Simulation summary

Within r2SCAN+U, orthorhombic cupric oxide (CuO) (space group Cccm) is found to have a lead of the best altermagnetic order over the best other of 6.3 meV per magnetic atom.